The (010) face of ScAlO3 (space group No. 11) (9.7 Å slab) was studied in HSE06, where its computed band gap equals 5.0 eV. A random mixed crystal of HfxW1−xSe2 (x = 0.762) (space group No. 164) was studied in HSE06, where its computed band gap equals 0.5 eV.